First-principles data

crystal	space group	functional	result
rhombohedral Hf3MnCo8	R3m, rhombohedral	r2SCAN	shear modulus 63 GPa
orthorhombic CaPt2In5	Immm, orthorhombic	r2SCAN	Vzz at the Ca nucleus 3.58 ×10²¹ V/m²; η of the EFG at Ca 0.34; size of the Ca NMR quadrupolar coupling CQ 3.54 MHz; highest-frequency Ca NQR line 0.749 MHz